Calculated properties

Within DFT (r2SCAN), Ag7Cu3 (space group Amm2) is found to have a cell volume (Z = 2) of 311.6 Å³ and a volume per atom of 15.58 Å³.

Ca4Pd3PtIn2 (space group P1, No. 1) was studied in DFT (PBEsol), where its conventional cell volume (10 atoms) equals 222.6 Å³.

YTaN2O (space group Fmmm, No. 69) was studied in hybrid DFT (HSE06), where its unit cell volume (40 atoms) equals 486.5 Å³ and its volume per atom equals 12.16 Å³.

magnesium arsenide (Mg3As2) (space group Pn-3m, No. 224) was studied in DFT (PBEsol), where its cell volume V (10 atoms) equals 234.0 Å³.

Within DFT (r2SCAN), Tl2TiO3 (space group Cmcm, No. 63) is found to have a cell volume of 407.8 Å³ and a number of atoms in the cell of 24.

LiSrBO3 (space group P21/c, No. 14) was studied in revPBE+D3, where its conventional cell volume equals 280.1 Å³, its number of atoms in the cell equals 24 and its volume per atom equals 11.67 Å³.

CsO3Br (space group R3m) was studied in PET-OMAD-S (machine-learned potential), where its unit cell volume (hexagonal axes, 15 atoms) equals 294.8 Å³.

MgCd2SeTe2 (space group P3m1, No. 156) was studied in DFT (PBE), where its unit cell volume (6 atoms) equals 198.7 Å³.

Cs2GeIF5 (space group P2, No. 3) was studied in r²SCANh, where its conventional cell volume equals 253.9 Å³ and its number of formula units Z equals 1.

CuAgAl2S3Te (space group P1, No. 1) was studied in PET-MAD-S 1.6 (machine-learned potential), where its conventional cell volume (Z = 1) equals 174.1 Å³.

ordered InAs0.5Sb0.5 (space group P-4m2, No. 115) was studied in DFT (LDA), where its volume of the conventional unit cell (4 atoms) equals 122.1 Å³.

Co5Ga4As2 (space group R-3m, No. 166) was studied in DFT (r2SCAN), where its cell volume V (hexagonal axes, 33 atoms) equals 473.6 Å³.

Within r²SCAN+U, CsRb2PuCl5 (space group Immm) is found to have a volume of the conventional unit cell (18 atoms) of 680.2 Å³.

Within MACE-MPA-0 (machine-learned potential), ZnSn2O5 (space group C2/c, No. 15) is found to have a unit cell volume of 459.4 Å³ and a number of formula units Z of 4.

CaSiAs2 (space group I-42d) was studied in MS-B86bl, where its unit-cell volume equals 397.7 Å³ and its number of atoms in the cell equals 16.

CoIrSi2 (space group P4/mmm, No. 123) was studied in DFT (PBEsol), where its unit-cell volume equals 47.04 Å³ and its number of atoms in the cell equals 4.

Within DFT (r2SCAN), Na11Bi4 (space group Pm, No. 6) is found to have a unit cell volume of 483.4 Å³ and a number of atoms in the cell of 15.

RhNiCuIn (space group F-43m, No. 216) was studied in DFT (PBEsol), where its unit-cell volume equals 218.9 Å³, its number of atoms in the cell equals 16 and its volume per atom equals 13.68 Å³.

Within DFT (PBEsol), InGaScP3 (space group P63mc, No. 186) is found to have a unit cell volume of 284.5 Å³, a number of formula units Z of 2 and a volume per atom of 23.71 Å³.

PbNbCSn (space group R3m, No. 160) was studied in r²SCAN+rVV10, where its unit cell volume (hexagonal axes) equals 270.2 Å³ and its number of atoms in the cell equals 12.

Within DFT (PBEsol), ordered Ge0.5Si0.5C (space group Pmm2, No. 25) is found to have a cell volume V (4 atoms) of 46.27 Å³.

Within DFT (LDA), La3AlO (space group Pm-3m, No. 221) is found to have a unit cell volume (5 atoms) of 119.6 Å³.

platinum tetrafluoride (PtF4) (space group Fdd2, No. 43) was studied in SevenNet-l3i5 (machine-learned potential), where its cell volume V (Z = 8) equals 548.2 Å³.

Within DFT (r2SCAN), Ba6ScAl4IrO15 (space group Pc) is found to have a unit cell volume of 794.3 Å³ and a number of atoms in the cell of 54.